Simulation summary

We ran r2SCAN on Mg3Sc4N6 (R-3m, #166) and found that its unit-cell volume (hexagonal axes) is 912.6 Å³ and its number of atoms in the cell is 78.
We ran r²SCAN+rVV10 on SnPbSe2 (P63mc, #186) and found that its unit-cell volume (8 atoms) is 266.6 Å³.
When RuB3 (P-6m2, #187) is calculated with r2SCAN, the unit-cell volume is 132.3 Å³ and the number of formula units Z is 4.
When Pd3S (Cmcm, #63) is calculated with r2SCAN, the unit-cell volume is 252.5 Å³ and the number of atoms in the cell is 16.
When CsHSe (P4/nmm) is calculated with r2SCAN, the unit-cell volume is 177.8 Å³ and the number of formula units Z is 2.
We ran HSE06 on NbPtPd4 (P2/m, #10) and found that its unit-cell volume (Z = 1) is 91.23 Å³.
We ran r2SCAN on W3NiIr4 (I4/mmm, #139) and found that its unit-cell volume (16 atoms) is 228.8 Å³.
When SnO2 (P42/nmc, #137) is calculated with PBEsol, the unit-cell volume (Z = 2) is 69.74 Å³.
When CoNiB (Ima2, #46) is calculated with PBEsol, the unit-cell volume (12 atoms) is 100.6 Å³.
We ran PBE on MgCuPBr (P4/mmm, #123) and found that its unit-cell volume is 75.56 Å³, its number of atoms in the cell is 4 and its volume per atom is 18.89 Å³.
We ran PBEsol on InAlO3 (R32) and found that its unit-cell volume (hexagonal axes) is 316.4 Å³ and its number of atoms in the cell is 30.
We ran r2SCAN on BaScIrO6 (P312) and found that its unit-cell volume (Z = 1) is 140.3 Å³ and its volume per atom is 15.59 Å³.
We ran PET-OMAD-S (machine-learned potential) on 4H-Ag (P63/mmc, #194) and found that its unit-cell volume (4 atoms) is 66.48 Å³.
When anti-K2NiF4-type K4OBr2 is calculated with r²SCAN+rVV10, the unit-cell volume is 424.9 Å³ and the number of formula units Z is 2.
When TaAu3 (P-6m2, #187) is calculated with LDA, the unit-cell volume is 66.59 Å³, the number of atoms in the cell is 4 and the volume per atom is 16.65 Å³.
When CaHfN2 (Pmmn) is calculated with PBEsol, the unit-cell volume (8 atoms) is 123.5 Å³ and the volume per atom is 15.43 Å³.
We ran RPBE on Ru2TiSi (Fm-3m, #225) and found that its unit-cell volume (16 atoms) is 219.2 Å³.
When B3N2P (Amm2, #38) is calculated with MACE-MPA-0+D3(BJ) (machine-learned potential), the unit-cell volume (Z = 4) is 260.6 Å³ and the volume per atom is 10.86 Å³.
When NaLi2BiBr6 (R-3) is calculated with PBEsol+D3(BJ), the unit-cell volume (hexagonal axes, 30 atoms) is 799.4 Å³.
When BaIrIn4 (Pmma, #51) is calculated with r2SCAN, the unit-cell volume (Z = 2) is 307.6 Å³.
We ran r2SCAN on Ge5SSe4 (C2/m) and found that its unit-cell volume is 433.4 Å³, its number of atoms in the cell is 20 and its volume per atom is 21.67 Å³.
We ran r2SCAN on La2OS2 (Cmc21, #36) and found that its unit-cell volume (Z = 4) is 463.2 Å³.
We ran r2SCAN on NbSbO4 (Pna21, #33) and found that its unit-cell volume (Z = 4) is 326.9 Å³.
We ran PBEsol on Y2AsO2 (I4/mmm) and found that its unit-cell volume is 177.1 Å³ and its number of formula units Z is 2.
When SnSiS4 (I-4, #82) is calculated with LDA, the unit-cell volume is 274.7 Å³, the number of formula units Z is 2 and the volume per atom is 22.89 Å³.
We ran SOGGA on CuPb2 (Fm-3m, #225) and found that its unit-cell volume is 289.0 Å³ and its number of formula units Z is 4.
When ordered Hf0.25Ti0.75O2 (C222, #21) is calculated with r²SCAN+D3(BJ)-ATM, the unit-cell volume is 287.7 Å³ and the number of atoms in the cell is 24.
When BaSr3S4 (P4/mmm, #123) is calculated with LDA, the unit-cell volume is 218.2 Å³ and the number of formula units Z is 1.
We ran PBE on AuGaBi (Cmce, #64) and found that its unit-cell volume is 582.2 Å³ and its number of formula units Z is 8.
When Sc4Sb3Se (Cmmm, #65) is calculated with r2SCAN, the unit-cell volume (16 atoms) is 388.7 Å³ and the volume per atom is 24.30 Å³.
When NbWMo2Si8 (P4/mmm, #123) is calculated with MS0, the unit-cell volume (Z = 1) is 164.0 Å³ and the volume per atom is 13.66 Å³.
When SrPtGa3 (I4mm, #107) is calculated with r²SCAN+SOC, the unit-cell volume (Z = 2) is 204.2 Å³.